Crystal & Symmetry & Theory & Remark & Result \\
\hline
Ti2VSi6 (titanium vanadium silicide) & C222, No. 21 & SevenNet-0 (machine-learned potential) & - & volume of the conventional unit cell 245.9 Å³; number of formula units Z 2 \\
YPt3Ge (yttrium platinum germanide) & P4mm, No. 99 & rev-vdW-DF2 & - & unit cell volume (5 atoms) 95.00 Å³ \\
ZrAgSi (zirconium silver silicide) & I4/mmm, No. 139 & DFT-r2SCAN & - & volume of the conventional unit cell 213.1 Å³; number of formula units Z 4 \\
Zn3O2F2 & F-43m, No. 216 & DFT-HSE06 & - & unit cell volume 653.0 Å³; number of atoms in the cell 56 \\
W-Mo compound WMo2 & Fmmm, No. 69 & PET-MAD-S 1.6 (machine-learned potential) & - & unit cell volume 190.5 Å³; number of atoms in the cell 12; volume per atom 15.87 Å³ \\
SiTi & I-4m2, No. 119 & PET-OMAD-S (machine-learned potential) & - & unit cell volume (4 atoms) 61.93 Å³ \\
K4InBr5 (potassium indium bromide) & I4/m, No. 87 & PET-MAD-S 1.6+D3(BJ) (machine-learned potential) & - & volume of the conventional unit cell 706.7 Å³; number of formula units Z 2 \\
stannite Ag2CdGeSe4 & - & PET-OMAD-S (machine-learned potential) & - & cell volume V 411.0 Å³; number of formula units Z 2; volume per atom 25.69 Å³ \\
Cs3KS2 (cesium potassium sulfide) & P-4m2, No. 115 & WC & - & unit cell volume (6 atoms) 241.5 Å³ \\
Cd2Sn2AsP3 & C2, No. 5 & DFT-PBEsol & - & unit cell volume 412.4 Å³; number of atoms in the cell 16 \\
La-Au-Cu compound LaAu2Cu2 & I4/mmm, No. 139 & DFT-r2SCAN & - & unit cell volume (10 atoms) 197.8 Å³ \\
Ir-Sn compound Ir3Sn7 & Im-3m, No. 229 & DFT-PBE & - & volume of the unit cell 861.2 Å³; number of formula units Z 4; volume per atom 21.53 Å³ \\
FeAl & Pm-3m & LAK & doubtful & conventional cell volume (2 atoms) 26.50 Å³ \\
NaZnSb (sodium zinc antimonide) & F-43m, No. 216 & WC & - & conventional cell volume (Z = 4) 294.7 Å³ \\
LuScHfC2 (lutetium scandium hafnium carbide) & Imm2, No. 44 & r2SCAN+SOC & - & conventional cell volume (Z = 2) 160.1 Å³; volume per atom 16.01 Å³ \\
BaTiO3 & C2221 & r2SCAN+rVV10 & - & cell volume 540.4 Å³; number of formula units Z 8; volume per atom 13.51 Å³ \\